Computed values

r2SCAN+rVV10 run on C9H10N4O4 [P-1] finished: elastic stiffness C24 = -0.2 GPa, elastic stiffness C25 = 2.7 GPa, elastic stiffness C26 = -0.6 GPa, elastic stiffness C34 = 6.3 GPa, elastic stiffness C35 = 8.5 GPa, elastic stiffness C36 = 5.3 GPa